DFT results

[r2SCAN+rVV10 shifted to the HSE06 gap] tetragonal Rb3Ge2Cl7 in I4/mmm, #139: RI at 589 nm (polarization ⊥ c) = 2.37, n_c(589 nm) = 2.09
[r2SCAN] MgCr2Pd9 in P4/mmm: ρ × λ (worst axis) = 17.2 ×10⁻¹⁶ Ω m²